Simulation summary

| compound | space group | method | solar cell efficiency [%] | fill factor under solar illumination [%] | short-circuit current density J_sc normalized to solar irradiance [mA/W] | open-circuit voltage (V_OC) in sunlight [V] |
|---|---|---|---|---|---|---|
| SiTe | #36 | a photovoltaic cell's simulation (drift-diffusion, with HSE06's gap and AMSET on r²SCAN's bands) | 5.5 | 60 | 317 | 0.29 |